DFT results

PET-OMAD-S (machine-learned potential) predicts that AgCuSrGeS$_{3}$Se [P1, #1] (external pressure of 4 GPa) has a lowest zone-center optical phonon frequency (negative if imaginary) of 50.47 cm⁻¹.
PBEsol gives Hf$_{3}$SrBa$_{2}$O$_{9}$ [P$\bar{3}$m1, #164] a lowest zone-center optical phonon frequency (negative if imaginary) of -92.45 cm⁻¹, an average electronic part of the relative permittivity of 4.668, a static refractive index n(0) averaged over directions of 2.160 and a birefringence (n$_{e}$ − n$_{o}$) of -0.001.
PBEsol predicts that Rb2AuCuSe2 [C2/m] (-1% uniaxial strain along [100]) has a lowest zone-center optical phonon frequency (negative if imaginary) of 22.46 cm⁻¹, an average electronic part of the relative permittivity of 5.135 and a static refractive index n(0) averaged over directions of 2.266.
r2SCAN+rVV10 gives Hf3Ti2SSe9 [P3m1] a lowest zone-center optical phonon frequency (negative if imaginary) of 13.28 cm⁻¹.
PET-OMAD-S (machine-learned potential) predicts that CuGeSbTe [R3m, #160] ([0001]–[11$\bar{2}$0] shear strain: +3.6%) has a lowest zone-center optical phonon frequency (negative if imaginary) of 34.71 cm⁻¹.
PET-MAD-S 1.6 (machine-learned potential) gives InZn$_{2}$MgCa [I$\bar{4}$m2, #119] (with the lattice vectors of CaMgZn$_{2}$Al) a lowest zone-center optical phonon frequency (negative if imaginary) of 106.8 cm⁻¹.
r2SCAN+D3(BJ) gives Zn2SnSiN4 [I-4] a lowest zone-center optical phonon frequency (negative if imaginary) of 162.6 cm⁻¹, an average electronic part of the relative permittivity of 5.658 and a static refractive index n(0) averaged over directions of 2.379.
rVV10 predicts that Nb$_{2}$ZrTe$_{6}$ [P$\bar{3}$1m, #162] (with the lattice vectors of ZrTi$_{2}$Te$_{6}$) has a lowest zone-center optical phonon frequency (negative if imaginary) of 60.90 cm⁻¹.
r2SCAN predicts that GaIr$_{2}$Hf [I4/mmm, #139] has a lowest zone-center optical phonon frequency (negative if imaginary) of 122.2 cm⁻¹.
PBEsol gives La$_{6}$P$_{2}$Se$_{3}$S [C2, #5] a lowest zone-center optical phonon frequency (negative if imaginary) of 80.40 cm⁻¹.
MACE-MPA-0 (machine-learned potential) gives Zn$_{2}$TiSi [P4/mmm, #123] ((001) biaxial strain, ε = -2%) a lowest zone-center optical phonon frequency (negative if imaginary) of 138.1 cm⁻¹.
PBEsol predicts that TaRu5 [Cmmm] has a lowest zone-center optical phonon frequency (negative if imaginary) of 105.5 cm⁻¹.
r2SCAN gives RuFeCaGe$_{2}$ [I$\bar{4}$m2, #119] a lowest zone-center optical phonon frequency (negative if imaginary) of 113.6 cm⁻¹.
r2SCAN gives Pb2HgSn3Se6 [C2/m] a lowest zone-center optical phonon frequency (negative if imaginary) of -37.04 cm⁻¹.
r2SCAN predicts that Cs2CaCd2Se4 [C2/m] (-3% biaxial strain in the (010) plane, other dimensions held) has a lowest zone-center optical phonon frequency (negative if imaginary) of 49.24 cm⁻¹, an average electronic part of the relative permittivity of 4.870 and a static refractive index n(0) averaged over directions of 2.207.
r2SCAN predicts that ordered Al$_{1.5}$Ga$_{0.5}$O$_{3}$ [Pc, #7] (under uniaxial strain of -2% in the [010] direction) has a lowest zone-center optical phonon frequency (negative if imaginary) of 174.6 cm⁻¹, an average electronic part of the relative permittivity of 3.421 and a static refractive index n(0) averaged over directions of 1.850.
vdW-DF-C09 gives tetragonal CHN (external pressure of 3 GPa) a lowest zone-center optical phonon frequency (negative if imaginary) of 309.0 cm⁻¹.
PBEsol gives Ge$_{6}$S$_{2}$Se$_{3}$Te [C2/m, #12] a lowest zone-center optical phonon frequency (negative if imaginary) of -71.55 cm⁻¹.
PET-OMat-S (machine-learned potential) gives CuCa$_{2}$O$_{3}$ [Immm, #71] a lowest zone-center optical phonon frequency (negative if imaginary) of 150.4 cm⁻¹.
PET-OMat-S+D3(BJ) (machine-learned potential) gives SrCa2As2 [P-3m1] a lowest zone-center optical phonon frequency (negative if imaginary) of 98.54 cm⁻¹, a Tr(κ$_{L}$)/3 at room temperature of 3.182 W/m·K, a κ$_{L}$ (⊥ c, 300 K) of 3.008 W/m·K, a κ$_{L}$ along the c axis at room temperature of 3.529 W/m·K and a direction-averaged lattice contribution to the thermal conductivity at room temperature with every element isotopically pure of 3.193 W/m·K.
HSE06 predicts that SrHfAu2 [P4/mmm] has a lowest zone-center optical phonon frequency (negative if imaginary) of 66.33 cm⁻¹.
PBEsol gives AgYCaSSe$_{2}$ [Cmcm, #63] a lowest zone-center optical phonon frequency (negative if imaginary) of 50.75 cm⁻¹, an average electronic part of the relative permittivity of 8.165, a Tr(κ$_{L}$)/3 at room temperature of 1.249 W/m·K, a direction-averaged lattice contribution to the thermal conductivity at room temperature with every element isotopically pure of 1.254 W/m·K and a static refractive index n(0) averaged over directions of 2.857.
rVV10 gives W4S3Se5 [P3m1] a lowest zone-center optical phonon frequency (negative if imaginary) of 15.00 cm⁻¹.
PBEsol predicts that Al$_{3}$CuFe$_{2}$ [P4/mmm, #123] (under uniaxial strain of -1.5% in the [110] direction) has a lowest zone-center optical phonon frequency (negative if imaginary) of 146.7 cm⁻¹.
HSE06 gives GaAuNi$_{2}$ [P4/mmm, #123] a lowest zone-center optical phonon frequency (negative if imaginary) of 93.73 cm⁻¹.
PBEsol gives Pt$_{6}$Y$_{2}$B [Fm$\bar{3}$m, #225] a lowest zone-center optical phonon frequency (negative if imaginary) of 76.19 cm⁻¹.
LDA gives Mo$_{2}$TaTi [Fm$\bar{3}$m, #225] a lowest zone-center optical phonon frequency (negative if imaginary) of 190.4 cm⁻¹.
MACE-MPA-0+D3(BJ) (machine-learned potential) predicts that Sb$_{2}$Se$_{2}$Te [R$\bar{3}$m, #166] ([11$\bar{2}$0]–[0001] shear strain: +4.5%) has a lowest zone-center optical phonon frequency (negative if imaginary) of 56.19 cm⁻¹.
PBEsol gives PbSn$_{2}$Pt$_{3}$ [R32, #155] a lowest zone-center optical phonon frequency (negative if imaginary) of 53.62 cm⁻¹.
r2SCAN predicts that SnGa$_{2}$ZnAs$_{4}$ [I$\bar{4}$2m, #121] has a lowest zone-center optical phonon frequency (negative if imaginary) of 73.44 cm⁻¹, a Tr(κ$_{L}$)/3 at room temperature of 21.88 W/m·K, a κ$_{L}$ along the c axis at room temperature of 21.83 W/m·K and a direction-averaged lattice contribution to the thermal conductivity at room temperature with every element isotopically pure of 22.49 W/m·K.
SevenNet-l3i5 (machine-learned potential) predicts that Li2SrPbAs2 [P-3m1] has a lowest zone-center optical phonon frequency (negative if imaginary) of 46.16 cm⁻¹.
MACE-MPA-0 (machine-learned potential) gives PdTi$_{5}$ [Cmmm, #65] a lowest zone-center optical phonon frequency (negative if imaginary) of 61.71 cm⁻¹.